Task: estimate the HISS result for CuSc3P2Te2 (P-4m2).
Answer: unit cell volume (Z = 1) 211.7 Å³

Q: What does r²SCAN give for Cr3Si-type Mo3Si?
A: The unit cell volume is 116.6 Å³ and the number of formula units Z is 2.

Task: estimate the HSEsol result for rhombohedral Y2SH4 (R-3m).
Answer: cell volume (hexagonal axes, Z = 3) 241.4 Å³

Task: estimate the r²SCAN result for In3Ga3P5As (P3m1).
Answer: volume of the conventional unit cell (Z = 1) 280.6 Å³

Q: What does r2SCAN+rVV10 give for cubic Co4AlSi3 (Im-3m)?
A: The unit cell volume is 168.8 Å³, the number of atoms in the cell is 16 and the volume per atom is 10.55 Å³.

Q: What does r²SCAN give for rhombohedral InGa4As3Sb2 (R3m)?
A: The cell volume V (hexagonal axes) is 790.2 Å³, the number of formula units Z is 3 and the volume per atom is 26.34 Å³.

Q: What does r²SCAN give for tetragonal Na2RuP (P4/nmm)?
A: The cell volume V (8 atoms) is 178.0 Å³.

Task: estimate the r²SCAN result for orthorhombic BaCd2AgZn (Fmm2).
Answer: unit cell volume 512.4 Å³ and number of formula units Z 4

Q: What does r2SCAN+rVV10 give for orthorhombic In2SiS5 (Cmc21)?
A: The unit cell volume (Z = 4) is 775.4 Å³.

Q: What does r2SCAN+rVV10 give for triclinic C11H8Cl2N2OS (P-1)?
A: The unit cell volume is 567.0 Å³ and the number of formula units Z is 2.

Task: estimate the GGA-PBEsol result for orthorhombic NbWC (Pmn21).
Answer: unit cell volume (6 atoms) 77.47 Å³

Q: What does HSE give for monoclinic Ca3Y2ScPt6 (C2)?
A: The unit cell volume is 525.2 Å³ and the number of formula units Z is 2.

Q: What does r²SCAN give for cubic Ba2NiUO6 (Fm-3m)?
A: The cell volume V is 578.4 Å³ and the number of formula units Z is 4.

Task: estimate the PET-OMAD-S (machine-learned potential) result for monoclinic Pb3Hg3SeTeS4 (Cm).
Answer: unit cell volume 681.1 Å³ and number of atoms in the cell 24

Task: estimate the r2SCAN+rVV10 result for Li3TcO5 (C2/m).
Answer: conventional cell volume (Z = 4) 391.3 Å³

Q: What does MACE-MPA-0 (machine-learned potential) give for In2O3 (P-421c)?
A: The cell volume is 322.1 Å³ and the number of formula units Z is 4.

Task: estimate the r2SCAN+U result for rhombohedral HgNi2TeO6 (R3).
Answer: unit-cell volume (hexagonal axes, 30 atoms) 346.2 Å³

Task: estimate the r²SCAN result for rhombohedral Ba6Re2ON6 (R-3).
Answer: unit cell volume (hexagonal axes) 997.2 Å³ and number of formula units Z 3

Q: What does MACE-MPA-0+D3(BJ) (machine-learned potential) give for triclinic Bi2Sb4Se9 (P-1)?
A: The cell volume (15 atoms) is 404.1 Å³.

Task: estimate the HSE result for rhombohedral Cd2Mg2SeTe3 (R3m).
Answer: unit cell volume (hexagonal axes) 785.1 Å³ and number of formula units Z 3

Task: estimate the GGA-PBEsol result for orthorhombic IrIn3 (Cmcm).
Answer: unit cell volume (Z = 4) 327.9 Å³

Q: What does r²SCAN give for monoclinic BiFeO (C2/m)?
A: The unit cell volume is 217.3 Å³, the number of formula units Z is 4 and the volume per atom is 18.11 Å³.

Q: What does r2SCAN+rVV10 give for GeSi3 (P2/m)?
A: The unit-cell volume (8 atoms) is 164.8 Å³.

Task: estimate the r2SCAN+SOC result for rhombohedral Ta2W3 (R-3m).
Answer: unit cell volume (hexagonal axes) 248.6 Å³ and number of formula units Z 3

Q: What does MACE-MPA-0+D3(BJ) (machine-learned potential) give for Cu2O (Pn-3m)?
A: The unit cell volume is 76.60 Å³ and the number of atoms in the cell is 6.

Q: What does r2SCAN+rVV10 give for orthorhombic SrHgSnS4 (Ama2)?
A: The unit cell volume is 722.7 Å³ and the number of formula units Z is 4.

Q: What does MACE-MPA-0 (machine-learned potential) give for triclinic Al5AsP2Sb2 (P1)?
A: The unit cell volume is 243.5 Å³, the number of formula units Z is 1 and the volume per atom is 24.35 Å³.

Q: What does GGA-PBEsol give for orthorhombic Na9SbP2 (Immm)?
A: The unit cell volume (24 atoms) is 537.3 Å³.

Task: estimate the r²SCAN result for orthorhombic YAl2N3 (Cmc21).
Answer: cell volume V (24 atoms) 297.8 Å³

Q: What does GGA-PBEsol give for tetragonal ScN (P42/mnm)?
A: The volume of the unit cell is 116.2 Å³ and the number of formula units Z is 4.

Task: estimate the r²SCAN result for monoclinic Zr2NiGeSi (C2/m).
Answer: conventional cell volume 327.7 Å³ and number of formula units Z 4

Task: estimate the SCAN+rVV10 result for tetragonal CePtPO (P4/nmm).
Answer: unit cell volume 127.1 Å³, number of atoms in the cell 8 and volume per atom 15.89 Å³